Calculated properties

With r2SCAN+D4, we obtain for trigonal Tm₂ZnO₂Cl₄ [P3̄m1] a volume of the conventional unit cell (9 atoms) of 176.0 Å³.
Calculations on monoclinic HfZrTa₄Mo₂C₆ [Pm] with GGA-PBEsol yield a volume of the conventional unit cell of 171.0 Å³, a number of formula units Z of 1 and a volume per atom of 12.21 Å³.
Calculations on monoclinic Li₄Pb₂O₃Cl₂ [C2/m] with HSE yield a volume of the conventional unit cell (Z = 2) of 387.0 Å³.
With rev-vdW-DF2, we obtain for cubic Mg₆In₂N [Fm3̄m] a volume of the conventional unit cell (Z = 4) of 692.3 Å³ and a volume per atom of 19.23 Å³.
Calculations on Ca13Ni2Zn3 [Immm] with r²SCAN yield a volume of the conventional unit cell of 1150 Å³ and a number of atoms in the cell of 36.
Calculations on orthorhombic LaScTa₂O₈ [C222] with SevenNet-l3i5 (machine-learned potential) yield a volume of the conventional unit cell of 365.4 Å³, a number of atoms in the cell of 24 and a volume per atom of 15.23 Å³.
With GGA-PBE, we obtain for hexagonal Ge₃Si₃N₈ [P6̄] a volume of the conventional unit cell of 163.4 Å³ and a number of formula units Z of 1.
With GGA-PBEsol, we obtain for rhombohedral Nb₈CuNi₃Al₁₂ [R3̄m] a volume of the conventional unit cell (hexagonal axes) of 1058 Å³, a number of atoms in the cell of 72 and a volume per atom of 14.70 Å³.